With HSE, we obtain for Ba2AgSb (Fm-3m) a magnetic moment per atom of 0.00 Bohr magnetons per atom. With r²SCAN, we obtain for Rh2GaAl (P4/mmm) a magnetic moment per atom of 0.00 Bohr magnetons per atom. Calculations on PuCo3B2 (P6/mmm) with r²SCAN (remark: the magnetic order is undecided) yield a magnetic moment per atom of 0.00 Bohr magnetons per atom. With r²SCAN, we obtain for SrMgPd3Ge (P-6m2) a magnetic moment per atom of 0.00 Bohr magnetons per atom. With r²SCAN, we obtain for K2HAsO4 (P21) a magnetic moment per atom of 0.00 Bohr magnetons per atom. Calculations on Sr2Mn2O5 (Pbam) with GGA-PBE yield a magnetic moment per atom of 0.00 Bohr magnetons per atom. With r²SCAN+rVV10, we obtain for Sc2NCl2 (R-3m) a magnetic moment per atom of 0.00 Bohr magnetons per atom. Calculations on TlBa4S5 (I4/m) with r²SCAN yield a magnetic moment per atom of 0.00 Bohr magnetons per atom. Calculations on PNS (I2_12_12_1) with r²SCAN+rVV10 yield a magnetic moment per atom of 0.00 Bohr magnetons per atom. Calculations on magnesium diselenite (Pbcn) with HSE yield a magnetic moment per atom of 0.00 Bohr magnetons per atom. Calculations on MgZr2N3 (I4/mmm) with r²SCAN yield a magnetic moment per atom of 0.00 Bohr magnetons per atom. Calculations on PbS (Cmcm) with r²SCAN+rVV10 yield a magnetic moment per atom of 0.00 Bohr magnetons per atom. Calculations on Ta3Nb2Sb4 (Cm) with GGA-PBE yield a magnetic moment per atom of 0.00 Bohr magnetons per atom. With GGA-PBEsol, we obtain for Ca3Y6Cu5Si5 (P-6m2) a magnetic moment per atom of 0.00 Bohr magnetons per atom. Calculations on In3Bi2 (P-3m1) with rev-vdW-DF2 yield a magnetic moment per atom of 0.00 Bohr magnetons per atom. With r²SCAN+rVV10, we obtain for Ru2TiSi (Fm-3m) a magnetic moment per atom of 0.00 Bohr magnetons per atom. With r²SCAN, we obtain for LiMn2Cr2O8 (Imm2) a magnetic moment per atom of 0.00 Bohr magnetons per atom. With r²SCAN+rVV10, we obtain for Ca2PdH5 (Cmmm) a magnetic moment per atom of 0.00 Bohr magnetons per atom. With r²SCAN+rVV10, we obtain for indium oxide fluoride (Pmn2_1) a magnetic moment per atom of 0.00 Bohr magnetons per atom. Calculations on Y4MnFe3O12 (P2_1/c) with r²SCAN yield a magnetic moment per atom of 0.20 Bohr magnetons per atom. With r²SCAN+rVV10, we obtain for Lu2ScSe4 (Cmmm) a magnetic moment per atom of 0.00 Bohr magnetons per atom. Calculations on MnCoGeSi (P2_1) with r²SCAN (remark: the magnetic order is undecided) yield a magnetic moment per atom of 0.00 Bohr magnetons per atom. With r²SCAN, we obtain for strontium hafnium oxide (R-3) a magnetic moment per atom of 0.00 Bohr magnetons per atom. With r²SCAN+rVV10, we obtain for PbY2I2 (P-3m1) a magnetic moment per atom of 0.00 Bohr magnetons per atom.